DFT results

| Crystal | Space group | System | Theory | Remark | Result |
|---|---|---|---|---|---|
| Zn2TeSe | Cm | Li on Zn's site, site 2a at 0.75 0 0.22 | DD-RSH-CAM | - | transition level above valence band (0/-1) 0.05 eV; transition level below conduction band (0/-1) 2.54 eV |
| amorphous HfLaSrOxNy (Hf:La:Sr = 59:32:9, O:N = 70:30) | - | - | r²SCAN+rVV10 | a learned potential made the glass | mean Born charge (Hf) 4.52 e; mean Born charge (La) 4.16 e; mean Born charge (N) -3.13 e; mean Born charge (O) -2.63 e; mean Born charge (Sr) 2.58 e |
| Zr2IrP | P21/m | - | r²SCAN | - | interband ε2 (3 eV) 16; interband ε2 (5 eV) 12 |
| gadolinium disilicate | C2/m, monoclinic | - | HSE12 | - | largest spin moment on one atom 6.880 μB |
| NaAuS2O8 | P21/c | neutral O vacancy (site 2 of 4), 48-atom cell | HSE | doubtful | theoretical widest gap near the Fermi level 3.179 eV |
| ZrTi4Zn | P4/mmm, tetragonal | - | r²SCAN | - | quadrupole coupling size (Zn) 5.09 MHz; highest NQR line (Zn) 1.53 MHz |
| LaAlGe | I41md | - | HSE06 + SOC | - | undoped Seebeck coefficient (a, 300 K) -15 μV/K; undoped Seebeck coefficient (a, 600 K) -2 μV/K; undoped Seebeck coefficient (a, 900 K) 3 μV/K; undoped Seebeck coefficient (c, 300 K) 10 μV/K; undoped Seebeck coefficient (c, 600 K) 22 μV/K; undoped Seebeck coefficient (c, 900 K) 17 μV/K |
| octalithium plumbate | R-3, rhombohedral | H(i) defect, at the allowed chemical potentials that minimize its formation energy | r²SCAN with HSE06 band edges | further charges may be stable | formation energy with Fermi level at valence band top (charge +1) -1.41 eV; formation energy with Fermi level at valence band top (charge -1) 5.53 eV |
| AlSi4C4N | R3m, rhombohedral | - | derived from diffusion Monte Carlo on cohesion (with LDA's fixed nodes) and from the RPA on formation and cohesion (on r²SCAN's orbitals) | - | shortfall of the RPA's cohesive energy 0.34 eV per atom |
| V2Pt9Al | P4/mmm, tetragonal | - | r²SCAN | metallic, and in good metals electrons carry most of the heat | bulk over shear modulus 2.40; longitudinal sound speed 4.72 km/s; transverse sound speed 2.44 km/s; mean sound speed 2.74 km/s; Debye temperature 332 K; minimum lattice thermal conductivity 0.89 W/(m K) |
| Al7BN8 | Cm, monoclinic | - | r²SCAN | - | largest longitudinal e 1.39 C/m²; largest longitudinal d 4.2 pC/N; largest shear d 5.5 pC/N; size of hydrostatic d 0.9 pC/N; largest longitudinal g 46.0 mV m/N; largest thickness coupling k2 5.2 % |
| CaCo2Ge2 | I4/mmm, tetragonal | - | r²SCAN | - | volume 15.9 Å³ per atom |
| BaPt5In2 | Amm2, orthorhombic | - | r²SCAN | - | net moment 0.00 μB per atom |
| MgZrN2 | R-3m, rhombohedral | V(N) defect | r²SCAN with HSE06 band edges | further charges may be stable | zero phonon line (electron capture at charge +3) 1.16 eV; relaxation energy (electron capture at charge +3) 0.58 eV; mean phonon energy (electron capture at charge +3) 58 meV; lower bound on the Huang Rhys factor (electron capture at charge +3) 10.0; classical barrier to nonradiative capture (electron capture at charge +3) 0.15 eV; emission peak if radiative (electron capture at charge +3) 0.58 eV |
| KSe3 | C2, monoclinic | - | r²SCAN+rVV10 | - | mean Bader charge (K) 0.82 e; mean Bader charge (Se) -0.27 e |
| Ba(OH)Br | Pnma | O vacancy, in the growth that favours it most | r²SCAN with HSE06 band edges | further charges may be stable | formation energy with Fermi level in mid gap 1.47 eV |